TiSi2O6 [C2]
functional: MACE-MPA-0 (machine-learned potential)
cell volume: 274.0 Å³
number of atoms in the cell: 18

PtNi3Cu2Al4 [P3m1]
functional: GGA-PBEsol
cell volume V: 135.9 Å³
number of formula units Z: 1

BaSrHf2O6 [Cmmm]
functional: PBE+U
unit cell volume: 290.1 Å³
number of formula units Z: 2
volume per atom: 14.50 Å³

Na2GeClBr3 [Immm]
functional: BEEF-vdW
conventional cell volume (14 atoms): 446.8 Å³

RuNi2Cd [Fm-3m]
functional: RPBE
cell volume V: 230.2 Å³
number of formula units Z: 4

AgFe2GaTe4 [I-42m]
functional: r2SCAN+rVV10
unit cell volume: 460.3 Å³
number of atoms in the cell: 16

Sc2Pd2Sn [P4/mbm]
functional: r²SCAN
unit cell volume: 190.2 Å³
number of formula units Z: 2

Cr3Tc2C4 [P6_3/mmc]
functional: r²SCAN
cell volume: 166.5 Å³
number of atoms in the cell: 18

Cd3SSe2 [Immm]
functional: r²SCAN
volume of the unit cell: 265.6 Å³
number of formula units Z: 2

MnFeAs2 [Pmn21]
functional: r²SCAN
unit cell volume (Z = 2): 124.1 Å³

Hf2Ta7C8O2 [R-3m]
functional: r2SCAN+rVV10
conventional cell volume (hexagonal axes): 658.9 Å³
number of formula units Z: 3

CdIn32Sn8S31 [P1]
functional: HSEsol
cell volume: 1890 Å³
number of formula units Z: 1

CsRbF2 [P4/mmm]
functional: GGA-PBEsol
cell volume V: 85.04 Å³
number of formula units Z: 1
volume per atom: 21.26 Å³

V4Al5 [Fmmm]
functional: r²SCAN
volume of the unit cell: 526.3 Å³
number of formula units Z: 4

CdHg4SSeTe3 [Cm]
functional: SevenNet-0 (machine-learned potential)
unit cell volume: 668.0 Å³
number of formula units Z: 2

LiZrPdIn [P4/nmm]
functional: r²SCAN
conventional cell volume: 148.3 Å³
number of formula units Z: 2
volume per atom: 18.54 Å³

LaSc2O4 [Cmcm]
functional: r²SCAN
conventional cell volume (28 atoms): 358.1 Å³
volume per atom: 12.79 Å³

MgTaN2 [P4/mmm]
functional: r²SCAN
unit cell volume: 40.56 Å³
number of formula units Z: 1

InGaSeTe [P-6m2]
functional: PBE+D3(BJ)
volume of the conventional unit cell: 235.0 Å³
number of formula units Z: 2

wurtzite CdTe [P6_3mc]
functional: r²SCAN
volume of the conventional unit cell: 141.1 Å³
number of formula units Z: 2

TaTi4C5 [I4/m]
functional: GFN1-xTB (tight binding)
unit cell volume: 185.4 Å³
number of formula units Z: 2

rock-salt HfC
functional: rSCAN
cell volume: 99.92 Å³
number of formula units Z: 4

Au3PdIn [P3m1]
functional: r²SCAN
unit cell volume (Z = 1): 98.86 Å³
volume per atom: 19.77 Å³

Ti2Mn2Ru [R-3m]
functional: SCAN+rVV10
remark: doubtful
volume of the conventional unit cell (hexagonal axes): 215.4 Å³
number of atoms in the cell: 15

BaSr2Co3O6 [C2]
functional: PET-OMat-S (machine-learned potential)
unit-cell volume (24 atoms): 391.6 Å³

BiSiTe3 [P-31m]
functional: optB86b-vdW
volume of the unit cell (10 atoms): 333.6 Å³
volume per atom: 33.36 Å³

Mg2Zn3S3O2 [P1]
functional: GGA-PBEsol
volume of the conventional unit cell (10 atoms): 163.3 Å³
volume per atom: 16.33 Å³

Hg2Ge [Fm-3m]
functional: PET-MAD-S 1.6 (machine-learned potential)
cell volume: 298.2 Å³
number of atoms in the cell: 12

Re2Ir3Al [Cmmm]
functional: r²SCAN
conventional cell volume (12 atoms): 172.9 Å³

Ba8La15SbO32 [R-3m]
functional: HSE
cell volume V (hexagonal axes): 3410 Å³
number of formula units Z: 3

Ga2AlAs3 [P3m1]
functional: PET-OMAD-S (machine-learned potential)
cell volume V (6 atoms): 136.7 Å³

Ga3BP4 [P-43m]
functional: GGA-PBEsol
cell volume V (Z = 1): 141.3 Å³